Calculated properties

Compound; Symmetry; System; Functional; Remark; Result
AlGa3N4; Cm; N self-interstitial, optimal growth conditions for forming the defect; r²SCAN with HSE06 band edges; -; "formation energy with Fermi level at valence band top (charge +3) 3.43 eV; formation energy with Fermi level at valence band top (charge +2) 3.38 eV; formation energy with Fermi level at valence band top (charge +1) 3.73 eV; formation energy with Fermi level at valence band top (charge 0) 5.83 eV; formation energy with Fermi level at valence band top (charge -1) 8.55 eV"
BeHg4Se5; I-4; Se-site Br, Wyckoff 2c, x = 0, y = 0.5, z = 0.25, in the chemical potential limit that most favors the defect; r²SCAN+rVV10 with HSE06 band edges; -; "formation energy with Fermi level at valence band top (charge +1) -0.49 eV; formation energy with Fermi level at valence band top (charge 0) 0.12 eV"
cubic barium difluoride; Fm-3m; Ba-site Nd, optimal growth conditions for forming the defect; r²SCAN with HSE06 band edges; further charges may be stable; "formation energy with Fermi level at valence band top (charge +1) -7.23 eV; formation energy with Fermi level at valence band top (charge -1) 9.32 eV; formation energy with Fermi level at valence band top (charge -2) 17.86 eV; formation energy with Fermi level at valence band top (charge -3) 27.30 eV"
Cu6S8SnW; F-43m; missing S atom, 16e position (0.38, 0.38, 0.38), grown under conditions most conducive to this defect; r²SCAN with HSE06 band edges; further charges may be stable; formation energy with Fermi level at valence band top (charge 0) 1.35 eV
Ba2MoO6Zn; Fm-3m; Zn-site Li, optimal growth conditions for forming the defect; r²SCAN with HSE06 band edges; -; formation energy with Fermi level at valence band top (charge -1) 1.72 eV
3R-tungsten(IV) selenide; R3m; missing W atom, optimal growth conditions for forming the defect; r²SCAN+rVV10 with HSE06 band edges; further charges may be stable; "formation energy with Fermi level at valence band top (charge +2) 3.77 eV; formation energy with Fermi level at valence band top (charge +1) 3.45 eV; formation energy with Fermi level at valence band top (charge 0) 3.48 eV; formation energy with Fermi level at valence band top (charge -1) 3.98 eV; formation energy with Fermi level at valence band top (charge -2) 4.87 eV; formation energy with Fermi level at valence band top (charge -3) 6.23 eV"
IrPSb; P2_1/c; P-site Se, optimal growth conditions for forming the defect; r²SCAN with HSE06 band edges; further charges may be stable; "formation energy with Fermi level at valence band top (charge +1) -0.02 eV; formation energy with Fermi level at valence band top (charge 0) 0.99 eV; formation energy with Fermi level at valence band top (charge -1) 1.97 eV"
CaCuSb; P63/mmc; La on Ca's site, in the growth that favours it most; r²SCAN with HSE06 band edges; -; formation energy with Fermi level at valence band top (charge +1) 0.74 eV
Au3Bi4La3; I-43d; Bi self-interstitial, optimal growth conditions for forming the defect; r²SCAN+rVV10 with HSE06 band edges; -; "formation energy with Fermi level at valence band top (charge +5) 2.44 eV; formation energy with Fermi level at valence band top (charge +4) 2.05 eV; formation energy with Fermi level at valence band top (charge +3) 2.00 eV; formation energy with Fermi level at valence band top (charge +2) 2.29 eV; formation energy with Fermi level at valence band top (charge +1) 2.71 eV; formation energy with Fermi level at valence band top (charge 0) 3.46 eV"
scandium sesquiselenide; C2/m; Sc-site Mg, Wyckoff 2d, x = 0, y = 0.5, z = 0.5, most favourable chemical potentials for this defect; r²SCAN with HSE06 band edges; -; "formation energy with Fermi level at valence band top (charge 0) 0.82 eV; formation energy with Fermi level at valence band top (charge -1) 0.83 eV"
α-KHF2; I4/mcm; interstitial K, in the growth that favours it most; r²SCAN with HSE06 band edges; -; "formation energy with Fermi level at valence band top (charge +1) -3.04 eV; formation energy with Fermi level at valence band top (charge 0) 6.14 eV"
CaSeSrTe; R3m; Sr-site Li, optimal growth conditions for forming the defect; r²SCAN+rVV10 with HSE06 band edges; further charges may be stable; "formation energy with Fermi level at valence band top (charge 0) 1.02 eV; formation energy with Fermi level at valence band top (charge -1) 1.40 eV"
Mg2SeTe; Cm; missing Se atom, lattice site 2a (0.93 0 0.29), growth environment most favourable for its incorporation; r²SCAN+rVV10 with HSE06 band edges; further charges may be stable; "formation energy with Fermi level at valence band top (charge +2) -1.22 eV; formation energy with Fermi level at valence band top (charge +1) 0.29 eV; formation energy with Fermi level at valence band top (charge 0) 1.61 eV; formation energy with Fermi level at valence band top (charge -1) 4.36 eV; formation energy with Fermi level at valence band top (charge -2) 7.81 eV"
gallium(III) antimonide-I; -; Ga-site Mn, optimal growth conditions for forming the defect; r²SCAN+rVV10 with HSE06 band edges; -; formation energy with Fermi level at valence band top (charge -2) 2.74 eV
B4 zinc monoxide; -; Zn-site C, optimal growth conditions for forming the defect; r²SCAN with HSE06 band edges; further charges may be stable; formation energy with Fermi level at valence band top (charge 0) 4.01 eV
N3NbSr2; C2/c; N self-interstitial, optimal growth conditions for forming the defect; r²SCAN with HSE06 band edges; further charges may be stable; formation energy with Fermi level at valence band top (charge -3) 10.39 eV
tin(II) oxide carbodiimide; Pccn; N self-interstitial, reservoirs: phases into which the host would decompose; r²SCAN with HSE06 band edges; -; "formation energy with Fermi level at valence band top (charge -1) 3.03 eV; formation energy with Fermi level at valence band top (charge -3) 4.91 eV"
SrSc2S4; Pnma; F on S's site, site 4c at 0.09 0.25 0.57, in the growth that favours it most; r²SCAN with HSE06 band edges; -; "formation energy with Fermi level at valence band top (charge +1) -1.07 eV; formation energy with Fermi level at valence band top (charge 0) 1.23 eV"
CdZnSe2; R3m; Cd on Zn's site, in the growth that favours it most; r²SCAN+rVV10 with HSE06 band edges; -; formation energy with Fermi level at valence band top (charge 0) -0.10 eV
LaMgO6SrTa; Pc; Sr-site Li, optimal growth conditions for forming the defect; r²SCAN with HSE06 band edges; -; "formation energy with Fermi level at valence band top (charge +2) 0.83 eV; formation energy with Fermi level at valence band top (charge 0) 2.07 eV; formation energy with Fermi level at valence band top (charge -1) 3.18 eV"
β-tin(II) tetraborate; -; B-site Ge, 4b site (0.12, 0.67, 0.45), under growth conditions most favorable to the defect; r²SCAN with HSE06 band edges; further charges may be stable; "formation energy with Fermi level at valence band top (charge +1) 0.20 eV; formation energy with Fermi level at valence band top (charge 0) 3.76 eV; formation energy with Fermi level at valence band top (charge -1) 6.34 eV; formation energy with Fermi level at valence band top (charge -2) 10.71 eV; formation energy with Fermi level at valence band top (charge -3) 14.89 eV"
Ca3Ga2N4; C2/c; N-site O, 8f (0.16, 0.08, 0.57), growth conditions giving the lowest defect formation energy; r²SCAN with HSE06 band edges; -; formation energy with Fermi level at valence band top (charge +1) -0.32 eV
cubic antiperovskite ClNa3O; -; Na-site Ce, optimal growth conditions for forming the defect; r²SCAN with HSE06 band edges; further charges may be stable; "formation energy with Fermi level at valence band top (charge +3) -3.56 eV; formation energy with Fermi level at valence band top (charge +2) -2.69 eV; formation energy with Fermi level at valence band top (charge +1) 0.71 eV"
BaO9Te4; C2/c; O-site C, 8f (0.01, 0.5, 0.06), growth conditions giving the lowest defect formation energy; r²SCAN with HSE06 band edges; further charges may be stable; "formation energy with Fermi level at valence band top (charge +1) 3.72 eV; formation energy with Fermi level at valence band top (charge 0) 5.42 eV; formation energy with Fermi level at valence band top (charge -2) 10.25 eV"
BeCN2; I-4m2; Be-site Al, reservoirs: phases into which the host would decompose; r²SCAN with HSE06 band edges; -; formation energy with Fermi level at valence band top (charge +1) -0.69 eV
AgSe2Y; P2_12_12_1; Se self-interstitial, optimal growth conditions for forming the defect; r²SCAN with HSE06 band edges; further charges may be stable; "formation energy with Fermi level at valence band top (charge 0) 0.85 eV; formation energy with Fermi level at valence band top (charge -1) 2.28 eV"
Y2TeSe2; Immm; Y vacancy, in the growth that favours it most; r²SCAN+rVV10 with HSE06 band edges; -; "formation energy with Fermi level at valence band top (charge +3) 2.26 eV; formation energy with Fermi level at valence band top (charge +2) 2.53 eV; formation energy with Fermi level at valence band top (charge +1) 2.83 eV; formation energy with Fermi level at valence band top (charge 0) 4.04 eV; formation energy with Fermi level at valence band top (charge -1) 4.69 eV; formation energy with Fermi level at valence band top (charge -2) 5.04 eV"
LaOPZn; P4/nmm; antisite La on the Zn sublattice, optimal growth conditions for forming the defect; r²SCAN with HSE06 band edges; further charges may be stable; "formation energy with Fermi level at valence band top (charge +1) 1.86 eV; formation energy with Fermi level at valence band top (charge 0) 3.29 eV"
InScSe2; R3m; In-site Sn, optimal growth conditions for forming the defect; r²SCAN+rVV10 with HSE06 band edges; -; "formation energy with Fermi level at valence band top (charge +1) 1.00 eV; formation energy with Fermi level at valence band top (charge 0) 0.83 eV; formation energy with Fermi level at valence band top (charge -1) 0.83 eV"
Ca3N2; R-3c; Tb on Ca's site, in the growth that favours it most; r²SCAN with HSE06 band edges; further charges may be stable; "formation energy with Fermi level at valence band top (charge +1) -0.93 eV; formation energy with Fermi level at valence band top (charge 0) 0.76 eV"
Bi2O6Sr; P-31m; Sr self-interstitial, reservoirs: phases into which the host would decompose; r²SCAN with HSE06 band edges; further charges may be stable; formation energy with Fermi level at valence band top (charge +2) -2.02 eV
CdMg3Te4; P-43m; antisite Cd on the Te sublattice, optimal growth conditions for forming the defect; r²SCAN+rVV10 with HSE06 band edges; -; formation energy with Fermi level at valence band top (charge -2) 8.52 eV